DFT-PBEsol gives InGa2AlP2As2 (space group Fmm2, #42) a unit cell volume (32 atoms) of 725.3 Å³.

r²SCAN+rVV10 gives SrPbS2 (space group R-3m, #166) a unit cell volume (hexagonal axes) of 322.6 Å³, a number of atoms in the cell of 12 and a volume per atom of 26.88 Å³.

r²SCAN+U predicts that SrCr2F6 (space group C2/m, #12) has a unit cell volume (18 atoms) of 276.7 Å³.

DFT (r2SCAN) gives Mg3(BO3)F3 (space group P63/m) a unit cell volume of 206.0 Å³, a number of formula units Z of 2 and a volume per atom of 10.30 Å³.

DFT-PBEsol gives In2PAs (space group P-4m2, #115) a unit cell volume of 107.1 Å³, a number of formula units Z of 1 and a volume per atom of 26.78 Å³.

PBEsol+D3(BJ) predicts that H2Hg2O3 (space group P-3m1) has a unit cell volume of 80.06 Å³ and a number of formula units Z of 1.

DFT (r2SCAN) predicts that ScHf2Al3 (space group Imma) has a unit cell volume (Z = 4) of 451.0 Å³ and a volume per atom of 18.79 Å³.

PET-OMat-S (machine-learned potential) predicts that Sn3Be2Se4Te (space group R3m) has a unit cell volume (hexagonal axes) of 889.2 Å³ and a number of formula units Z of 3.

r²SCAN+rVV10 gives zinc-blende AlAs (space group F-43m, #216) a unit cell volume (8 atoms) of 181.8 Å³ and a volume per atom of 22.72 Å³.

DFT (LDA) predicts that Sr2Cu3S4O (space group Imm2, #44) has a unit cell volume (20 atoms) of 348.5 Å³.

DFT (r2SCAN) predicts that YCuAl2 (space group Cm, #8) has a unit cell volume (Z = 6) of 429.4 Å³.

DFT (r2SCAN) gives TiHg (space group P4/mmm, #123) a unit cell volume of 37.20 Å³ and a number of atoms in the cell of 2.

DFT (r2SCAN) gives Zn2P2S6 (space group R-3, #148) a unit cell volume (hexagonal axes, 30 atoms) of 622.5 Å³.

MACE-MPA-0 (machine-learned potential) predicts that ScNbO4 (space group P-4m2, #115) has a unit cell volume of 65.30 Å³ and a number of atoms in the cell of 6.

DFT-PBEsol gives Ti3CrB4 (space group R-3m) a unit cell volume (hexagonal axes) of 253.1 Å³ and a number of atoms in the cell of 24.

PET-OMat-S (machine-learned potential) predicts that HfB12 (space group Fm-3m, #225) has a unit cell volume of 401.5 Å³ and a number of atoms in the cell of 52.

DFT (LDA) predicts that MgZn3Ge2Si2N8 (space group P1, #1) has a unit cell volume of 169.6 Å³ and a number of formula units Z of 1.

r²SCAN+U gives BiMnO4 (space group I41md, #109) a unit cell volume (24 atoms) of 293.5 Å³ and a volume per atom of 12.23 Å³.

r²SCAN+rVV10 predicts that UB6O12 (space group R-3, #148) has a unit cell volume (hexagonal axes) of 639.0 Å³ and a number of formula units Z of 3.

hybrid DFT (HSE06) gives SrAcAlTiO6 (space group F-43m, #216) a unit cell volume (Z = 4) of 463.2 Å³.

r²SCAN+SOC predicts that TaAg2Pt2 (space group Cm, #8) has a unit cell volume of 161.9 Å³, a number of atoms in the cell of 10 and a volume per atom of 16.19 Å³.

DFT-PBE gives LiRuIn2 (space group Fm-3m, #225) a unit cell volume (16 atoms) of 277.4 Å³ and a volume per atom of 17.34 Å³.

PET-OMAD-S (machine-learned potential) gives ScGaN2 (space group P3m1, #156) a unit cell volume (4 atoms) of 51.07 Å³ and a volume per atom of 12.77 Å³.

AM05 predicts that K2TlInCl8 (space group I-4, #82) has a unit cell volume (Z = 2) of 780.1 Å³.

r²SCAN+U predicts that Cs6MnHfO6 (space group P21) has a unit cell volume of 701.1 Å³ and a number of atoms in the cell of 28.

SevenNet-l3i5 (machine-learned potential) gives V5Pt (space group Cmmm, #65) a unit cell volume of 167.1 Å³ and a number of atoms in the cell of 12.

DFT (r2SCAN) predicts that VMnAl2 (space group P4/mmm, #123) (remark: doubtful) has a unit cell volume (4 atoms) of 55.82 Å³.

DFT-PBE predicts that Pt4GeSi (space group Pmmn, #59) has a unit cell volume of 188.4 Å³, a number of atoms in the cell of 12 and a volume per atom of 15.70 Å³.

hybrid DFT (HSE06) predicts that RhVO4 (space group I41md) has a unit cell volume of 240.0 Å³ and a number of formula units Z of 4.

DFT (r2SCAN) predicts that δ-WN (space group P-6m2) has a unit cell volume (Z = 1) of 20.50 Å³ and a volume per atom of 10.25 Å³.

BEEF-vdW predicts that LiScAlBiO6 (space group R3) has a unit cell volume (hexagonal axes) of 341.6 Å³, a number of formula units Z of 3 and a volume per atom of 11.39 Å³.

DFT (r2SCAN) gives HfRh3B (space group Pm-3m) a unit cell volume of 68.75 Å³, a number of atoms in the cell of 5 and a volume per atom of 13.75 Å³.